Computed values

Crystal; Space group; System; Functional; Remark; Result
Bi3O2Se3; #139; -; r2SCAN and r2SCAN+rVV10; has imaginary modes; highest polar LO phonon frequency 480 cm-1
TaCoB4; P6/mmm; -; r²SCAN; -; compression modulus 298 GPa
Ta2NiTe2O10; #2; -; r2SCAN+U; -; mean Ni spin magnetic moment including the spin polarization it induces 2 μ_B
rhombohedral NiLaO3; -; (10-14) face, outermost layer O, subsurface LaNiO; r²SCAN; -; m_loc of the uppermost Ni sites 0.88 μ_B
AuPt4Ca2Ge3; #115; -; r²SCAN; -; "R(450 nm) 44 %; R(550 nm) 55 %; R(633 nm) 62 %; R(650 nm) 61 %"
SnSmF7; #14; at 300 K; r²SCAN; -; "lattice heat conductivity 2.2 W/m-K; phonon thermal conductivity of the isotopically pure crystal 2.2 W/m-K; lattice thermal conductivity at a grain size of 100 nm 1.8 W/m-K; phonon thermal diffusivity D_ph 0.95 mm²/s; isochoric heat capacity per unit volume 2.30 MJ/(m³ K); anharmonic phonon linewidth as a percentage of phonon frequency (weighted by heat capacity) 3.1"
MgCaP2Se6; #146; two-dimensional (2D) nanosheet, 4 layers; HSE06+D3; -; cleavage energy E_cl 0.19 J/m2
PdCoLaSi2; #119; -; r²SCAN; -; "electric field gradient (EFG) V_zz at lanthanum nuclei -1.82 ×10²¹ V/m²; asymmetry parameter of the electric field gradient at La 0.04; La quadrupolar coupling constant C_Q (absolute value) 9.07 MHz; max. NQR freq. (La) 1.94 MHz; electric field gradient (EFG) V_zz at cobalt nuclei -1.71 ×10²¹ V/m²; asymmetry parameter of the electric field gradient at Co 0.02"